orthorhombic FrCu2VS4 (space group Ama2, no. 40) by r²SCAN+rVV10 -> ΔH_f -0.98 eV per atom